First-principles data

When Pd20Ag3Au [I4/mmm] is calculated with PET-OMat-S (machine-learned potential), the volume of the unit cell is 753.7 Å³ and the number of atoms in the cell is 48.

When BaFCl [P4/nmm] is calculated with PBEsol+D3, the volume of the unit cell is 134.0 Å³ and the number of atoms in the cell is 6.

We ran r2SCAN+U on Al2VF9 [P-3m1] and found that its unit cell volume is 150.7 Å³, its number of formula units Z is 1 and its volume per atom is 12.56 Å³.

When matlockite-type PbFBr is calculated with PET-MAD-S 1.6 (machine-learned potential), the unit cell volume (6 atoms) is 135.0 Å³.

We ran DFT (r2SCAN) on Nb8Mn5Fe3 [Pm-3m] and found that its volume of the unit cell is 229.2 Å³ and its number of atoms in the cell is 16.

When LiYb2F5 [I4_1/a] is calculated with DFT (r2SCAN), the conventional cell volume (Z = 4) is 381.1 Å³.

We ran DFT (PBEsol) on Ag3AsSe3 [R3c] and found that its unit-cell volume (hexagonal axes) is 932.4 Å³ and its number of formula units Z is 6.

When Rh2ZnB2 [I4/mmm] is calculated with HISS+SOC, the conventional cell volume (10 atoms) is 106.9 Å³.

When hcp Mg [P63/mmc] is calculated with AM05, the cell volume V (2 atoms) is 45.10 Å³.

When IrPtSi [F-43m] is calculated with BLYP, the unit cell volume (Z = 4) is 192.6 Å³.

When Na2EuSiO4 [I-42m] is calculated with DFT (r2SCAN), the cell volume V is 207.8 Å³ and the number of formula units Z is 2.

We ran DFT (r2SCAN) on Cs2PdPt2S4 [Fmmm] and found that its cell volume V (Z = 4) is 982.1 Å³.

We ran DFT (r2SCAN) on ScGaS3 [P61] and found that its conventional cell volume (30 atoms) is 714.9 Å³.

We ran DFT (r2SCAN) on Sc5CoRu4 [P4/mmm] and found that its unit cell volume is 161.5 Å³ and its number of atoms in the cell is 10.

When BaSrMnGaO5 [Cm] is calculated with r2SCAN+U+rVV10, the cell volume is 503.3 Å³ and the number of atoms in the cell is 36.

We ran MS2 on BP [P6_3/mmc] and found that its volume of the unit cell (4 atoms) is 40.24 Å³.

We ran PET-MAD-S 1.6 (machine-learned potential) on Cs2TcF6 [P-3m1] and found that its unit cell volume (9 atoms) is 167.2 Å³.

We ran revPBE+D3(BJ) on CsRbB2C14 [Imm2] and found that its conventional cell volume is 520.0 Å³, its number of formula units Z is 2 and its volume per atom is 14.45 Å³.

When La2Ag3AuSn4 [P-4m2] is calculated with DFT (r2SCAN), the cell volume V is 246.0 Å³, the number of formula units Z is 1 and the volume per atom is 24.60 Å³.

When Zn2HgSbI3 [Pm] is calculated with DFT-LDA, the conventional cell volume (Z = 1) is 246.2 Å³ and the volume per atom is 35.17 Å³.

We ran DFT (PBEsol) on InGaAl3P5 [R3m] and found that its unit cell volume (hexagonal axes) is 639.8 Å³, its number of formula units Z is 3 and its volume per atom is 21.33 Å³.

When Sc3GaO4 [P3] is calculated with DFT (r2SCAN), the cell volume (24 atoms) is 341.3 Å³ and the volume per atom is 14.22 Å³.

We ran DFT (r2SCAN) on K2Al2SeS3 [Cm] and found that its unit cell volume is 341.4 Å³, its number of atoms in the cell is 16 and its volume per atom is 21.34 Å³.

When Y5Pd2Ga [I4/mcm] is calculated with DFT (r2SCAN), the unit cell volume (32 atoms) is 801.9 Å³ and the volume per atom is 25.06 Å³.